{"compound": "CuO14S2Sm2Te2", "space_group": "P-1, triclinic", "method": "r²SCAN+U", "MFA critical temperature neglecting the 4f magnetic moments [K]": 7.2, "Weiss constant θ without 4f-electron moments [K]": -7.2}